First-principles data

Al₂Ni (Fm3̄m, No. 225) was studied in DFT (PBEsol), where its volume equals 14.9 Å³/atom.